{"compound": "Li3SmSb2", "space_group": "No. 164", "system": "Li on the Sm site, Δμ at the growth limit of lowest defect ΔHf", "method": "r²SCAN with HSE06 band edges", "remark": "further charges may be stable", "ΔEf(q = 0) with the Fermi energy at the VBM [eV]": 0.49, "ΔEf(q = -1) with the Fermi energy at the VBM [eV]": 0.49, "ΔEf(q = -2) with the Fermi energy at the VBM [eV]": 0.51}